Computed values

r2SCAN meta-GGA run on O1 Sb2 Se2 (Cmc2_1) finished: average Bader charge of Sb = 1.37 e, average Bader charge of O = -1.26 e, average Bader charge of Se = -0.75 e
r2SCAN+rVV10 run on Cl2 O4 Sr1 (Ccce) finished: average Bader charge of Sr = 1.68 e, average Bader charge of Cl = 1.01 e, average Bader charge of O = -0.92 e
r2SCAN+U run on Cr2 In1 Mn1 O6 (P1) finished: average Bader charge of Mn = 1.83 e, average Bader charge of In = 1.96 e, average Bader charge of Cr = 1.88 e, average Bader charge of O = -1.26 e
r2SCAN meta-GGA run on Cu3 Pd1 Zr4 (Pmm2) finished: average Bader charge of Zr = 1.36 e, average Bader charge of Pd = -1.64 e, average Bader charge of Cu = -1.27 e
r2SCAN meta-GGA run on Hf4 Pd3 Pt1 (Pm) finished: average Bader charge of Hf = 1.70 e, average Bader charge of Pd = -1.58 e, average Bader charge of Pt = -2.07 e
r2SCAN meta-GGA run on Al2 Fe1 Pd9 (P4/mmm) finished: average Bader charge of Fe = 0.85 e, average Bader charge of Pd = -0.48 e, average Bader charge of Al = 1.74 e
r2SCAN meta-GGA run on Rh1 Sc2 Si2 (P4/mbm) finished: average Bader charge of Sc = 1.52 e, average Bader charge of Rh = -1.33 e, average Bader charge of Si = -0.85 e
r2SCAN+rVV10 run on Al1 In1 S4 Sr1 (Cmcm) finished: average Bader charge of Sr = 1.55 e, average Bader charge of In = 1.39 e, average Bader charge of Al = 2.35 e, average Bader charge of S = -1.32 e
r2SCAN meta-GGA run on MnP4 (Cc) finished: average Bader charge of Mn = 0.56 e, average Bader charge of P = -0.14 e
r2SCAN+rVV10 run on La8 N1 P3 Se4 (R-3m) finished: average Bader charge of La = 1.63 e, average Bader charge of P = -1.85 e, average Bader charge of N = -1.88 e, average Bader charge of Se = -1.40 e
r2SCAN meta-GGA run on Fe4 Sb4 Ti5 (R3m) finished: average Bader charge of Ti = 1.17 e, average Bader charge of Fe = -0.73 e, average Bader charge of Sb = -0.73 e
r2SCAN+rVV10 run on Ba2 In1 N1 Zn1 (P2_1/m) finished: average Bader charge of Ba = 1.26 e, average Bader charge of Zn = -0.06 e, average Bader charge of In = -0.76 e, average Bader charge of N = -1.70 e
r2SCAN+rVV10 run on Cu1 La3 N1 (P4/mbm) finished: average Bader charge of La = 1.16 e, average Bader charge of Cu = -1.65 e, average Bader charge of N = -1.83 e
r2SCAN meta-GGA run on C1 Dy1 Ru2 Si1 (Cmcm) finished: average Bader charge of Dy = 1.76 e, average Bader charge of Ru = -0.41 e, average Bader charge of Si = 0.21 e, average Bader charge of C = -1.16 e
r2SCAN meta-GGA run on Ce(SH)2Cl (P21/m) finished: average Bader charge of Ce = 2.01 e, average Bader charge of H = -0.03 e, average Bader charge of S = -0.60 e, average Bader charge of Cl = -0.74 e
r2SCAN meta-GGA run on C3 Ta2 Ti1 (Immm) finished: average Bader charge of Ti = 1.77 e, average Bader charge of Ta = 2.04 e, average Bader charge of C = -1.95 e
r2SCAN+U run on Ca1 Mn1 O2 (P2_1/m) finished: average Bader charge of Ca = 1.51 e, average Bader charge of Mn = 1.47 e, average Bader charge of O = -1.49 e
r2SCAN meta-GGA run on Mg4Au3Zn (P4/mmm) finished: average Bader charge of Mg = 1.60 e, average Bader charge of Au = -1.72 e, average Bader charge of Zn = -1.26 e
r2SCAN meta-GGA run on SrY2CrN4 (Cmcm) finished: average Bader charge of Sr = 1.49 e, average Bader charge of Y = 1.97 e, average Bader charge of Cr = 1.53 e, average Bader charge of N = -1.74 e
r2SCAN meta-GGA run on Hf1 N4 Sr1 Zr2 (R3m) finished: average Bader charge of Sr = 1.33 e, average Bader charge of Hf = 2.26 e, average Bader charge of Zr = 2.07 e, average Bader charge of N = -1.93 e
r2SCAN meta-GGA run on Cu2 Ga1 Mg3 Y3 (P-62m) finished: average Bader charge of Y = 1.50 e, average Bader charge of Mg = 1.27 e, average Bader charge of Cu = -2.59 e, average Bader charge of Ga = -3.13 e
r2SCAN+U run on Bi1 Mg30 Ni1 O32 (Pmmm) finished: average Bader charge of Bi = 1.83 e, average Bader charge of Mg = 1.74 e, average Bader charge of Ni = 0.64 e, average Bader charge of O = -1.71 e
r2SCAN meta-GGA run on Ca1 Ge3 Rh6 Si1 (P-6m2) finished: average Bader charge of Ca = 1.41 e, average Bader charge of Rh = -0.50 e, average Bader charge of Ge = 0.22 e, average Bader charge of Si = 0.94 e
r2SCAN+rVV10 run on Ag2PtBr4 (Cmce) finished: average Bader charge of Ag = 0.52 e, average Bader charge of Pt = 0.34 e, average Bader charge of Br = -0.35 e